Computed values

crystal  symmetry  functional  result
V6Au  R-3  r2SCAN meta-GGA  conventional cell volume (hexagonal axes, Z = 3) 289.6 Å³
CaLaNi  Cmcm  SevenNet-l3i5 (machine-learned potential)  conventional cell volume (Z = 4) 348.7 Å³
AgGaP2Se6  P-31c  r2SCAN+rVV10  volume of the conventional unit cell 471.2 Å³; number of formula units Z 2
Na2Li2TiS2O2  C2/m  MACE-MPA-0 (machine-learned potential)  unit-cell volume (18 atoms) 255.8 Å³
NiCu  Pmma  DFT (PBEsol)  unit cell volume (Z = 2) 43.20 Å³; volume per atom 10.80 Å³
Ag10AlCd  C2/m  PET-OMAD-S (machine-learned potential)  conventional cell volume (Z = 2) 401.1 Å³; volume per atom 16.71 Å³
Mg2In7  P-31m  r2SCAN meta-GGA  unit-cell volume (9 atoms) 225.3 Å³
Ta2Nb3C2N3  Amm2  SevenNet-0 (machine-learned potential)  cell volume 226.9 Å³; number of formula units Z 2; volume per atom 11.34 Å³
CaOCl  C2/m  vdW-DF-C09  conventional cell volume (12 atoms) 225.4 Å³; volume per atom 18.78 Å³
Ir6Zn3ZrAl2  Immm  BLYP  cell volume V (24 atoms) 363.3 Å³
B1 barium sulfide  -  DFT (PBE)  cell volume V (Z = 4) 266.1 Å³
Ba3SrO4  Pmmm  r2SCAN meta-GGA  volume of the conventional unit cell (8 atoms) 162.3 Å³
La2Ni3PdGe4  P-4m2  r2SCAN meta-GGA  cell volume V (Z = 1) 176.2 Å³
Ba2Ag2ZnO2S2  I4/mmm  DFT (PBEsol)  volume of the unit cell (18 atoms) 327.7 Å³; volume per atom 18.20 Å³
Ba2CaMgGe2  Pmc2_1  PET-OMAD-S (machine-learned potential)  unit-cell volume (Z = 2) 356.6 Å³
Ni4CoO8  C2/m  r2SCAN+U  cell volume 259.2 Å³; number of atoms in the cell 26; volume per atom 9.970 Å³
LaIrSi  P4/nmm  r2SCAN meta-GGA  cell volume V (6 atoms) 132.5 Å³
C49 titanium disilicide  -  r2SCAN meta-GGA  volume of the conventional unit cell (Z = 4) 169.9 Å³
ZrVC  P21/m  PET-OMat-S (machine-learned potential)  unit cell volume (6 atoms) 86.59 Å³
Ru2Ga3  I4/mmm  DFT-LDA  volume of the conventional unit cell (10 atoms) 133.7 Å³; volume per atom 13.37 Å³
MgSn3C4N8  R-3m  r2SCAN meta-GGA  volume of the unit cell (hexagonal axes) 705.9 Å³; number of atoms in the cell 48; volume per atom 14.71 Å³
Li4SrAs2  R-3m  DFT (PBEsol)  cell volume V (hexagonal axes, 21 atoms) 394.1 Å³; volume per atom 18.77 Å³
defect pyrochlore PbRuO3  -  r2SCAN+rVV10  unit cell volume 1075 Å³; number of atoms in the cell 80
CaCo2B2  I4/mmm  r2SCAN meta-GGA  unit cell volume (10 atoms) 123.7 Å³; volume per atom 12.37 Å³